Computed values

r²SCAN run on MgMn2NiAs2 in #115 finished: total spin moment = 0.01 μB per formula unit
r2SCAN+U run on Ce3WO6Cl3 in #176 finished: total magnetic moment = 3.00 μB per formula unit
HSE run on InAlF4 in #127 finished: total magnetic moment = 0.00 μB per formula unit
r²SCAN run on SrO (strontia) in #221 finished: magnetic moment per formula unit = 0.00 μB